Calculated properties

Formula; Symmetry; System; Method; Remark; Result
Ir₂ZrHfCa; No. 119; -; r2SCAN meta-GGA; -; volume 22.2 Å³ per atom
CuPtZrSc; No. 216; -; r2SCAN meta-GGA; -; "states at Fermi level with spin-orbit coupling 0.73 per eV per atom; cohesive energy with spin-orbit coupling 5.37 eV/atom"
MoSe₂/HfS₃ vdW heterojunction; -; -; r²SCAN+rVV10 with HSE06 band edges; this method failed a lab check: barrier for holes; hole barrier from the lower sheet into the upper -0.925 eV
Bi4O3(BO3)2; P21/c; -; DFT (PBEsol); -; "lattice constant a 11.146 Å; lattice constant b 6.541 Å; lattice constant c 11.073 Å; cell angle β 90.63 degrees"
hexagonal tungsten bronze-type aluminum fluoride; -; -; r2SCAN meta-GGA; -; "hole mass (along c) 2.6 m_e; hole mass (along b) 7.3 m_e; hole mass (along a) 12 m_e"
H3SBr; R3m; neutral H vacancy, 35-atom cell; rVV10; -; "computed widest gap near the Fermi level 3.446 eV; computed gap between filled and empty levels 0.552 eV"
NbCr₂ on a diamond(110) substrate; -; -; r2SCAN meta-GGA; -; interface energy 3.36 J/m²
WCo₃N₅; No. 156; -; r2SCAN meta-GGA; -; "density 7.60 g/cm³; energy above competing phases 213 meV/atom; cohesive energy 5.07 eV/atom; states at Fermi level 0.36 per eV per atom"
AlZr₄Ge; No. 97; -; r2SCAN meta-GGA; -; redness a* less yellowness b* 1.9
NpCdPb₂O₆; No. 14; -; r²SCAN+U; -; sizes of spin moments (with spin-orbit coupling, Np) 0.93 μB
Al₇Ir₅Ca₆; No. 193; -; r2SCAN meta-GGA; -; "interband ε2 (3 eV) 13; interband ε2 (5 eV) 6.3"
Mn₄YLaSi₄; No. 123; -; DFT (PBE); -; net magnetic moment 0.70 μB per atom
Zn₄HgS₂Se₃; No. 160; -; MACE-MPA-0 (machine-learned potential); -; "elastic constant C44 19.56 GPa; Poisson's ratio (Hill average) 0.316; longitudinal speed of sound in a polycrystal 4.054 km/s; transverse speed of sound in a polycrystal 2.101 km/s; elastic Debye temperature 244.0 K"
ZnAuRu; No. 129; -; r2SCAN meta-GGA; -; "elastic constant (C11) 321 GPa; elastic constant (C12) 93.4 GPa; elastic constant (C13) 140 GPa; elastic constant (C33) 185 GPa; elastic constant (C44) 36.0 GPa; elastic constant (C66) 62.2 GPa"
HfPb₂O₄; No. 135; -; HSE06 hybrid DFT; -; computed smallest direct gap 3.384 eV
ZnGe₂F₆; No. 15; p-type carriers; HSE06 + SOC; -; "Seebeck coefficient at 300 K (doping 1e+18 per cm³) 582 μV/K; Seebeck coefficient at 300 K (doping 1e+19 per cm³) 385 μV/K; Seebeck coefficient at 300 K (doping 1e+20 per cm³) 196 μV/K; Seebeck coefficient at 300 K (doping 1e+21 per cm³) 52 μV/K"
Ca₄AsPO; No. 107; -; PET-OMat-S+D3(BJ) (machine-learned potential); -; "elastic constant C44 41.13 GPa; Poisson's ratio (Hill average) 0.212; longitudinal speed of sound in a polycrystal 6.326 km/s; transverse speed of sound in a polycrystal 3.826 km/s; elastic Debye temperature 451.7 K"
Np₂TlRb₃Te₆; No. 12; -; r²SCAN+rVV10; -; "electrons per atom (filled shells, Rb 4p) 6.0; band centre from the Fermi level (filled shells, Rb 4p) -11.25 eV; electrons per atom (filled shells, Tl 6s) 1.9; band centre from the Fermi level (filled shells, Tl 6s) -4.26 eV; electrons per atom (filled shells, Tl 6p) 1.2; electrons per atom (filled shells, Np 6d) 2.2"
CoLaCa₂Sr; No. 123; -; r2SCAN meta-GGA; -; "interband ε2 (0.5 eV) 41; interband ε2 (0.75 eV) 29; interband ε2 (1 eV) 27; interband ε2 (1.25 eV) 19; interband ε2 (1.5 eV) 14; interband ε2 (2 eV) 13"
InRu₄Ti₅; No. 123; -; r2SCAN meta-GGA; -; "electrons per atom (filled shells, In 5p) 2.5; band centre from the Fermi level (filled shells, In 5p) -3.41 eV"
BaSr2Zn2Si2; R-3m; -; r²SCAN+rVV10; -; "colour CIELAB (L*) 72; colour CIELAB (a*) -5; colour CIELAB (b*) 3; colour CIELAB (C*) 6"
ZnFe₂Ti; No. 123; -; r2SCAN meta-GGA; -; "resistivity times mean free path along worst axis 13.4 ×10⁻¹⁶ Ω m²; spin polarisation of current 21 %"
Sn₂Mn₃AgS₈; No. 160; -; HSE06 hybrid DFT; -; computed band gap 0.00 eV
SrAg5Bi3; P3; -; r2SCAN meta-GGA; -; net magnetic moment 0.00 μB per atom